Crystal; Space group; Theory; Result
tetragonal TiWSi; I4mm, No. 107; SevenNet-l3i5 (machine-learned potential); "unit cell volume 88.37 Å³; number of formula units Z 2"
tetragonal W2TeO9; P4/mmm, No. 123; PBEsol; unit cell volume (Z = 1) 163.9 Å³
triclinic Ca2MnV2O8·2H2O; P-1, No. 2; r2SCAN+U; "unit cell volume 206.9 Å³; number of atoms in the cell 19"
orthorhombic Ag2SnSiSe4; I222, No. 23; r2SCAN+rVV10; "unit cell volume 385.4 Å³; number of atoms in the cell 16; volume per atom 24.09 Å³"